Computed values

rubidium silver manganese chloride Rb2AgMnCl6 (space group Fm-3m) / r2SCAN+U+rVV10 / conventional cell volume 1015 Å³ / number of atoms in the cell 40
Ca2N (space group R-3m) / PBE / conventional cell volume (hexagonal axes) 217.5 Å³ / number of formula units Z 3
4H-copper (space group P63/mmc) / PBEsol / conventional cell volume (4 atoms) 45.39 Å³ / volume per atom 11.35 Å³
YNb (space group R-3m) / r2SCAN / conventional cell volume (hexagonal axes) 140.9 Å³ / number of atoms in the cell 6
ordered HfSSe0.75Te0.25 (space group P3m1) / rev-vdW-DF2 / conventional cell volume (12 atoms) 288.6 Å³
intermetallic Ba2MgZn3Ga4 (space group P-4m2) / r2SCAN / conventional cell volume 228.3 Å³ / number of formula units Z 1
cesium rubidium scandium fluoride Cs2RbScF6 (space group Fm-3m) / r2SCAN / conventional cell volume 823.2 Å³ / number of formula units Z 4
gold silver indium germanide AuAg9InGe (space group Pm) / vdW-DF-cx / conventional cell volume (Z = 1) 210.2 Å³
sodium gallium telluride Na2Ga2Te3 (space group C2/m) / r2SCAN+rVV10 / conventional cell volume (28 atoms) 819.6 Å³
NaTiH4 (space group P4/mmm) / r2SCAN / conventional cell volume 53.70 Å³ / number of atoms in the cell 6
Ba8Ta7O24 (space group P3m1) / r2SCAN / conventional cell volume (Z = 1) 563.2 Å³ / volume per atom 14.44 Å³
ordered In0.5Ga0.5AlBSb3 (space group P1) / PBEsol / conventional cell volume 308.4 Å³ / number of atoms in the cell 12 / volume per atom 25.70 Å³
barium mercury germanide Ba2HgGe (space group Fm-3m) / LDA / conventional cell volume (16 atoms) 502.8 Å³
TiAl3-type InPd3 / PET-OMAD-S (machine-learned potential) / conventional cell volume 125.2 Å³ / number of atoms in the cell 8 / volume per atom 15.65 Å³
BaAg2SiS4 (space group I-42m) / HSE06 / conventional cell volume (16 atoms) 372.2 Å³
intermetallic Fe3Ni (space group P2/m) / r2SCAN / conventional cell volume (4 atoms) 46.04 Å³
Hf2ZrCN2 (space group P63/mmc) / r2SCAN / conventional cell volume 144.7 Å³ / number of formula units Z 2
Cd2Sn2S3Te (space group Amm2) / vdW-DF3-opt2 / conventional cell volume 388.7 Å³ / number of atoms in the cell 16
barium manganese germanide BaMnGe (space group P4/nmm) / PBEsol / conventional cell volume (Z = 2) 162.4 Å³
anatase-type SnO2 (space group I41/amd) / MACE-MPA-0 (machine-learned potential) / conventional cell volume (Z = 4) 169.4 Å³
C15 TmPt2 / SCAN / conventional cell volume (24 atoms) 424.1 Å³
PdAlSi (space group F-43m) / PBEsol / conventional cell volume (Z = 4) 192.6 Å³ / volume per atom 16.05 Å³
BaSi7P10 (space group P1) / r2SCAN / conventional cell volume 371.1 Å³ / number of formula units Z 1 / volume per atom 20.62 Å³
tungsten chromium oxide WCrO6 (space group Pm) / PBE+D3(BJ) / conventional cell volume 119.3 Å³ / number of atoms in the cell 8
AlTi4Mo16Se12S20 (space group P-43m) / r2SCAN / conventional cell volume (Z = 1) 1039 Å³
intermetallic NaCeSn (space group P63/mmc) / r2SCAN / conventional cell volume (6 atoms) 178.1 Å³
Cr2CoPb (space group Fm-3m) / PBE / conventional cell volume 258.5 Å³ / number of formula units Z 4
vanadium antimonide V3Sb4 (space group C2/m) / r2SCAN+rVV10 / conventional cell volume (Z = 2) 297.5 Å³
TaAs (tantalum arsenide) (space group P-62m) / optB88-vdW / conventional cell volume 122.7 Å³ / number of formula units Z 3
nickel iridium oxide NiIrO4 (space group P2/c) / r2SCAN / conventional cell volume (12 atoms) 119.9 Å³
cadmium zinc sulfide CdZnS2 (space group P-4m2) / Stillinger-Weber (force field) / conventional cell volume 88.62 Å³ / number of formula units Z 1
chalcopyrite silver indium diselenide (space group I-42d) / r2SCAN / conventional cell volume (Z = 4) 449.0 Å³ / volume per atom 28.06 Å³